DFT results

When CuI(110) [F-43m]/GeO<sub>2</sub>(100) [P4<sub>2</sub>/mnm] is calculated with r²SCAN+rVV10, the work of separation (WoS) is 0.37 J/m^2, the shortest interatomic distance across the interface is 2.15 Å and the interface dipole potential is -0.77 eV. We ran r²SCAN+rVV10 on In(001) [I4/mmm]/NbGe<sub>2</sub>(10-10) [P6<sub>2</sub>22] and found that its work of separation (WoS) is 1.80 J/m^2, its shortest interatomic distance across the interface is 2.86 Å and its Φ(film) − Φ(substrate) is 0.266 eV. When MoSe<sub>2</sub>(0001) [P6<sub>3</sub>/mmc]/InVO<sub>4</sub>(010) [Cmcm] is calculated with r²SCAN+rVV10, the work of separation (WoS) is 0.285 J/m^2, the shortest interatomic distance across the interface is 3.07 Å and the interface dipole potential is -1.42 eV. When Mo<sub>5</sub>Ge<sub>3</sub>(100) [I4/mcm]/Fe<sub>2</sub>B(001) [I4/mcm] is calculated with r²SCAN+rVV10, the work of separation (WoS) is 2.68 J/m^2, the shortest interatomic distance across the interface is 2.14 Å and the Φ(film) − Φ(substrate) is -1.35 eV. When R32 Ga7Te10(01-12) on Fddd Sc2S3(001) is calculated with r²SCAN+rVV10, the work of separation (WoS) is 0.547 J/m^2, the shortest interatomic distance across the interface is 2.28 Å and the interface dipole potential is 0.382 eV. We ran r²SCAN+rVV10 on Tm<sub>2</sub>O<sub>3</sub>(110) [Ia-3]/ZrOS(110) [P2<sub>1</sub>3] and found that its work of separation (WoS) is 1.39 J/m^2, its shortest interatomic distance across the interface is 1.95 Å and its interface dipole potential is -2.27 eV. We ran r²SCAN+rVV10 on Y<sub>2</sub>SiO<sub>5</sub>(10-1) [C2/c]/InSe(0001) [P-6m2] and found that its work of separation (WoS) is 0.270 J/m^2, its shortest interatomic distance across the interface is 2.97 Å and its interface dipole potential is 0.193 eV. When Y<sub>2</sub>MoO<sub>6</sub>(010) [C2/c]/HfO<sub>2</sub>(010) [Pbca] is calculated with r²SCAN+rVV10, the work of separation (WoS) is 3.18 J/m^2, the shortest interatomic distance across the interface is 1.98 Å and the interface dipole potential is -0.37 eV. We ran r²SCAN+rVV10 on AlGaN<sub>2</sub>(110) [Pmc2<sub>1</sub>] [wurtzite (10-10)]/RbNdO<sub>2</sub>(0001) [R-3m] and found that its work of separation (WoS) is 0.261 J/m^2, its shortest interatomic distance across the interface is 3.23 Å and its interface dipole potential is 1.36 eV. We ran r²SCAN+rVV10 on LaAlO<sub>3</sub>(11-20) [R-3c]/PbS(110) [Fm-3m] and found that its work of separation (WoS) is 0.63 J/m^2, its shortest interatomic distance across the interface is 2.57 Å and its interface dipole potential is 0.66 eV. We ran r²SCAN+rVV10 on NbN(10-10) [P-6m2]/ZnSe(110) [F-43m] (remark: this method failed a lab check: work of separation) and found that its work of separation (WoS) is 0.353 J/m^2. When Pt(001)/CaCO<sub>3</sub>(10−14) is calculated with r²SCAN+rVV10 (remark: this method failed a lab check: a work of adhesion's change between two substrates), the interfacial cleavage energy is 0.76 J/m^2, the effective work of adhesion min(W<sub>sep</sub>, 2γ_metal) is 0.76 J/m^2 and the equilibrium wetting angle θ<sub>eq</sub> is 134 deg. When bilayer Na<sub>2</sub>MgS<sub>2</sub>O<sub>6</sub>(H<sub>2</sub>O)<sub>2</sub> is calculated with r²SCAN+rVV10, the reversible work of separation per unit interface area is 0.520 J/m^2, the shear stiffness is 21.9 GPa/nm and the interlayer gap between outermost atomic planes is 1.37 Å. When Fm-3m Pt(111) on P21/m Pt6Si5(001) is calculated with r²SCAN+rVV10, the work of separation (WoS) is 4.12 J/m^2, the shortest interatomic distance across the interface is 2.30 Å and the Φ(film) − Φ(substrate) is 0.604 eV. We ran r²SCAN+rVV10 on LaMg<sub>2</sub>(100) [Fd-3m]/MnGa(001) [P4/mmm] and found that its work of separation (WoS) is 2.29 J/m^2 and its shortest interatomic distance across the interface is 2.65 Å. We ran r²SCAN+rVV10 on Rh(100) [Fm-3m]/Ni<sub>2</sub>In<sub>3</sub>(10-10) [P-3m1] and found that its work of separation (WoS) is 3.77 J/m^2, its shortest interatomic distance across the interface is 2.52 Å and its Φ(film) − Φ(substrate) is 0.886 eV. When PrN(100) [Fm-3m]/La<sub>2</sub>Zr<sub>2</sub>O<sub>7</sub>(110) [Fd-3m] is calculated with r²SCAN+rVV10, the work of separation (WoS) is 1.28 J/m^2, the shortest interatomic distance across the interface is 2.14 Å and the interface dipole potential is -0.267 eV. When P-31m CaSb2O6(10-12) on Pna21 ZnGeN2(010) is calculated with r²SCAN+rVV10, the work of separation (WoS) is 1.79 J/m^2, the shortest interatomic distance across the interface is 1.87 Å and the interface dipole potential is -0.870 eV. When NiAl(110) on YF3(010) (β-YF3 structure) is calculated with r²SCAN+rVV10 (remark: this method failed a lab check: a work of adhesion's change between two substrates), the interfacial cleavage energy is 0.360 J/m^2, the effective work of adhesion min(W<sub>sep</sub>, 2γ_metal) is 0.356 J/m^2 and the equilibrium wetting angle θ<sub>eq</sub> is 145 deg. When InGaSb<sub>2</sub>(100) [P-4m2] [zincblende (110)]/Cu<sub>2</sub>HgSiTe<sub>4</sub>(103) [I-42m], fit 3 is calculated with r²SCAN+rVV10, the work of separation (WoS) is 0.538 J/m^2, the shortest interatomic distance across the interface is 2.61 Å and the interface dipole potential is -0.287 eV. We ran r²SCAN+rVV10 on Li(110) [Im-3m]/LaPd<sub>3</sub>(110) [Pm-3m] and found that its work of separation (WoS) is 2.44 J/m^2, its shortest interatomic distance across the interface is 2.44 Å and its Φ(film) − Φ(substrate) is -0.878 eV. We ran r²SCAN+rVV10 on Hf<sub>2</sub>N<sub>2</sub>S(0001) [P-3m1]/RuAs<sub>2</sub>(010) [Pnnm] and found that its work of separation (WoS) is 0.535 J/m^2, its shortest interatomic distance across the interface is 1.93 Å and its interface dipole potential is -0.565 eV. We ran r²SCAN+rVV10 on RhSi(110) [P2<sub>1</sub>3]/LaZn<sub>5</sub>(11-21) [P6/mmm] and found that its work of separation (WoS) is 2.47 J/m^2, its shortest interatomic distance across the interface is 2.32 Å and its Φ(film) − Φ(substrate) is 1.38 eV. We ran r²SCAN+rVV10 on Ta(111) [Im-3m]/InSe(0001) [R3m] (remark: this method failed a lab check: work of separation) and found that its work of separation (WoS) is 2.55 J/m^2. When MgBr<sub>2</sub>(0001) [P-3m1]/BaZnO<sub>2</sub>(10-10) [P3<sub>1</sub>21] is calculated with r²SCAN+rVV10, the work of separation (WoS) is 0.254 J/m^2, the shortest interatomic distance across the interface is 2.90 Å and the interface dipole potential is -0.597 eV. We ran r²SCAN+rVV10 on Ti<sub>5</sub>Si<sub>4</sub>(001) [P4<sub>1</sub>2<sub>1</sub>2]/HgCdTe<sub>2</sub>(001) [P-4m2] [zincblende (100)] (remark: this method failed a lab check: work of separation) and found that its work of separation (WoS) is 1.61 J/m^2. We ran r²SCAN+rVV10 on Cs<sub>2</sub>PbCl<sub>6</sub>(111) [Fm-3m]/SnS<sub>2</sub>(0001) [P-3m1] and found that its work of separation (WoS) is 0.240 J/m^2, its shortest interatomic distance across the interface is 3.74 Å and its interface dipole potential is -0.101 eV. When P-4m2 CdZnTe2(100) [zincblende (110)] on F-43m GaP(110) is calculated with r²SCAN+rVV10, the work of separation (WoS) is 0.53 J/m^2, the shortest interatomic distance across the interface is 2.49 Å and the interface dipole potential is -0.30 eV. We ran r²SCAN+rVV10 on Bi<sub>2</sub>S<sub>3</sub>(100) [Pnma]/Sb<sub>2</sub>S<sub>3</sub>(100) [Pnma] and found that its work of separation (WoS) is 0.52 J/m^2, its shortest interatomic distance across the interface is 3.32 Å and its interface dipole potential is 0.07 eV. When TmIn<sub>3</sub>(100) [Pm-3m]/MgO(100) [Fm-3m] is calculated with r²SCAN+rVV10 (remark: this method failed a lab check: work of separation), the work of separation (WoS) is 0.686 J/m^2. We ran r²SCAN+rVV10 on Cr(110) on Pt2Si(112) (ThH2 structure) and found that its interfacial cleavage energy is 4.25 J/m^2, its effective work of adhesion min(W<sub>sep</sub>, 2γ_metal) is 4.25 J/m^2, its equilibrium wetting angle θ<sub>eq</sub> is 69 deg and its metal–substrate distance is 2.11 Å. We ran r²SCAN+rVV10 on Bi(0001)/Ta-terminated Ta<sub>2</sub>AlC(0001) and found that its interfacial cleavage energy is 1.76 J/m^2, its effective work of adhesion min(W<sub>sep</sub>, 2γ_metal) is 0.62 J/m^2, its equilibrium wetting angle θ<sub>eq</sub> is 0 deg and its metal–substrate distance is 2.47 Å.